DFT results

Within r2SCAN+rVV10 with HSE06 band edges, As on S's site in SrS3 (Aea2) (site 4a at 0 0 0.46) (remark: further charges may be stable) is found to have a ZPL of the conduction-band-to-defect transition (initial charge state 0) of 1.12 eV, a Franck-Condon shift dFC for capture of an electron by a center of charge 0 of 0.40 eV, an avg. phonon energy (e⁻ capture at q = 0) of 24 meV, a lower limit of the Huang-Rhys parameter for electron capture at q = 0 of 16.4, a classical NMP barrier (e⁻ capture, initial charge state 0) of 0.32 eV and a PL peak position for radiative electron capture by the 0 charge state of 0.72 eV.
Within r2SCAN+U, boron in an interstitial position (B_i) in BaDyFe4O7 (P1, No. 1) (remark: with the framework broken) is found to have a single-atom boron binding energy in the host of 0.55 eV.
ilmenite (iron titanium trioxide) was studied in PBE0, where its elastic constant C33 equals 256 GPa, its elastic constant C44 equals 51.2 GPa and its elastic constant C66 equals 76.8 GPa.
Within r2SCAN, La2Fe5B4 (Fmmm, No. 69) is found to have a d ln M/d ln V of 1.70 and a bulk modulus of elasticity of 140 GPa.